DFT results

crystal, symmetry, theory, result
V2Ti2O7, #2, DFT-HSE06, unit cell volume (11 atoms) 132.7 Å³
Cd2ZnGe2O7, P-421m, DFT-PBEsol, unit cell volume (24 atoms) 327.0 Å³
C4H9PO4S, Pc, MACE-MPA-0+D3(BJ) (machine-learned potential), unit cell volume (Z = 2) 427.1 Å³; volume per atom 11.24 Å³
KAgSb2S4, #5, DFT-r2SCAN, unit cell volume (Z = 2) 441.0 Å³; volume per atom 27.57 Å³
CsLiCdF6, #149, PET-MAD-S 1.6 (machine-learned potential), unit cell volume (9 atoms) 164.0 Å³
HfZr3As2P2, #156, DFT-r2SCAN, unit cell volume 154.2 Å³; number of formula units Z 1
Li8NpS6, R-3, DFT-r2SCAN, "unit cell volume (hexagonal axes, Z = 3) 778.9 Å³"
Zr4WSi5, #166, DFT-PBEsol, unit cell volume (hexagonal axes) 548.8 Å³; number of atoms in the cell 30; volume per atom 18.29 Å³